LDA gives Zr7W2Ge2C8 (space group P63/mmc) a unit cell volume of 492.1 Å³ and a number of atoms in the cell of 38.
r²SCAN predicts that UWN4 (space group P4/mmm) has a conventional cell volume of 65.48 Å³ and a number of atoms in the cell of 6.
r²SCAN gives TbPO4 (space group I41/amd) a volume of the unit cell of 289.9 Å³ and a number of atoms in the cell of 24.
r2SCAN+rVV10 gives Sn₂Sr (space group #164) a unit-cell volume of 97.56 Å³ and a number of atoms in the cell of 3.
rSCAN gives Ta₂ScLaO₈ (space group #82) a unit cell volume (24 atoms) of 298.4 Å³ and a volume per atom of 12.43 Å³.
EAM (force field) gives AgAu₅ (space group #65) a cell volume of 202.5 Å³ and a number of formula units Z of 2.
PBE gives Cd₂RbAsS (space group #119) a conventional cell volume of 332.0 Å³, a number of atoms in the cell of 10 and a volume per atom of 33.20 Å³.
r2SCAN+rVV10 predicts that Sr2Ir2Sn (space group Immm) has a volume of the unit cell (10 atoms) of 242.4 Å³ and a volume per atom of 24.24 Å³.
MACE-MPA-0 (machine-learned potential) predicts that Sc2Ga2AlN5 (space group R3m) has a conventional cell volume (hexagonal axes, 30 atoms) of 305.4 Å³.
r²SCAN gives In₃GdO₆ (space group #14) a unit-cell volume of 1055 Å³ and a number of atoms in the cell of 80.
r²SCAN predicts that RhNi₃Ge₈ (space group #221) has a cell volume of 188.2 Å³, a number of atoms in the cell of 12 and a volume per atom of 15.68 Å³.
r²SCAN predicts that Pd₆FeTa (space group #123) has a cell volume of 118.5 Å³ and a number of formula units Z of 1.
r2SCAN+rVV10 gives (CH₄)(S₈) (space group #85) a unit cell volume (26 atoms) of 488.5 Å³.
PET-MAD-S 1.6 (machine-learned potential) predicts that SnSi₃Ge₄ (space group #160) has a unit cell volume (hexagonal axes) of 554.9 Å³, a number of atoms in the cell of 24 and a volume per atom of 23.12 Å³.
r²SCAN predicts that CsRh3S6 (space group P-31m) has a unit-cell volume of 264.3 Å³ and a number of formula units Z of 1.
vdW-DF2 predicts that UO₂Br (space group #63) has a cell volume V of 359.8 Å³ and a number of atoms in the cell of 16.
r2SCAN+U predicts that Ti₂CrAl₂O₈ (space group #7) has a unit-cell volume (Z = 2) of 248.6 Å³.
r²SCAN gives Au₂Th (space group #191) a unit cell volume (3 atoms) of 68.22 Å³.
r2SCAN+rVV10 predicts that TaSn₂Na₃Se₆ (space group #12) has a volume of the unit cell (24 atoms) of 584.9 Å³.
r²SCAN predicts that Be₂Zr₃B₄ (space group #12) has a volume of the unit cell of 201.4 Å³ and a number of atoms in the cell of 18.
MACE-MPA-0 (machine-learned potential) predicts that A15 W3Si (space group Pm-3n) has a conventional cell volume of 119.6 Å³ and a number of formula units Z of 2.
SevenNet-0 (machine-learned potential) gives MnAu₄Te₄ (space group #121) (remark: doubtful: it relaxed to a cell whose proportions differ from the given one's by over 8%) a cell volume V (Z = 2) of 500.4 Å³ and a volume per atom of 27.80 Å³.
SevenNet-l3i5 (machine-learned potential) predicts that Au₄NiY₅ (space group #123) has a volume of the conventional unit cell of 229.0 Å³, a number of formula units Z of 1 and a volume per atom of 22.90 Å³.
PBEsol gives Al₂CuO₄ (space group #227) a cell volume of 528.2 Å³ and a number of atoms in the cell of 56.